First-principles data

1. ZrTiSi4 (Pmma): PET-OMat-S (machine-learned potential) unit cell volume (12 atoms) 187.5 Å³